First-principles data

With r2SCAN+rVV10, we obtain for Nb2MoO7 in P21/c, #14 a conventional cell volume (Z = 4) of 464.4 Å³.
With LAK, we obtain for Ag5NiSn2 in Pmm2, #25 a unit-cell volume (8 atoms) of 156.1 Å³.